{"formula": "orthorhombic samarium telluride Sm2Te3", "sg": "Pnma, #62", "xc": "r2SCAN", "unit cell volume (20 atoms) [Å³]": 639.4}
{"formula": "RhPtTi2", "sg": "P4/mmm", "xc": "PET-OMat-S (machine-learned potential)", "unit cell volume (4 atoms) [Å³]": 61.91}
{"formula": "Zr2AuAl2", "sg": "P4/mbm", "xc": "r2SCAN", "unit cell volume (Z = 2) [Å³]": 187.9}
{"formula": "rhombohedral Hg2Zn3S4Se", "sg": "R3m, #160", "xc": "PBEsol", "unit cell volume (hexagonal axes) [Å³]": 667.5, "number of formula units Z": 3}
{"formula": "monoclinic niobium tungsten sulfide NbWS5", "sg": "Pm, #6", "xc": "r²SCAN+rVV10", "unit cell volume [Å³]": 818.6, "number of formula units Z": 6, "volume per atom [Å³]": 19.49}
{"formula": "orthorhombic zirconium titanium silicide ZrTiSi4", "sg": "Amm2, #38", "xc": "SevenNet-0 (machine-learned potential)", "unit cell volume [Å³]": 188.7, "number of atoms in the cell": 12}
{"formula": "Al2CS", "sg": "P-4m2", "xc": "mBEEF", "unit cell volume (Z = 1) [Å³]": 60.28}
{"formula": "Al3PAs2", "sg": "P3m1", "xc": "LDA", "unit cell volume (Z = 2) [Å³]": 258.3, "volume per atom [Å³]": 21.52}
{"formula": "monoclinic Nb5Au intermetallic", "sg": "C2/m, #12", "xc": "PBEsol", "unit cell volume (12 atoms) [Å³]": 209.7}
{"formula": "hexagonal NiAl intermetallic", "sg": "P63/mmc, #194", "xc": "MS2", "unit cell volume [Å³]": 54.66, "number of formula units Z": 2}
{"formula": "orthorhombic Li7Rh intermetallic", "sg": "Pmna, #53", "xc": "r2SCAN", "unit cell volume [Å³]": 256.6, "number of atoms in the cell": 16}
{"formula": "orthorhombic platinum palladium cobalt silicide Pt3PdCo2Si6", "sg": "Pmm2, #25", "xc": "SOGGA", "unit cell volume [Å³]": 156.1, "number of formula units Z": 1}
{"formula": "ZrTaCSi", "sg": "R3m", "xc": "PBEsol", "unit cell volume (hexagonal axes, Z = 3) [Å³]": 176.7}
{"formula": "orthorhombic barium bismuth arsenide Ba2BiAs2", "sg": "Immm, #71", "xc": "PBE+D3", "unit cell volume (10 atoms) [Å³]": 308.2}
{"formula": "double perovskite Ba2YbTaO6", "xc": "LDA", "unit cell volume (Z = 4) [Å³]": 568.4}
{"formula": "hexagonal lithium iron phosphide Li2Fe12P7", "sg": "P-6, #174", "xc": "PBE", "unit cell volume [Å³]": 241.7, "number of atoms in the cell": 21}